{"formula": "IrBe", "sg": "Pm-3m", "xc": "G0W0 from r²SCAN", "inelastic lifetime τ of 2 eV electrons in the G0W0 approximation [fs]": 8.0, "mean free path for inelastic scattering of 2 eV electrons at the G0W0 level [nm]": 8.8, "mean free path for inelastic scattering of 5 eV electrons at the G0W0 level [nm]": 3.2, "hot-hole lifetime at 2 eV (G0W0) [fs]": 2.9, "hole IMFP at 2 eV (G0W0) [nm]": 1.7}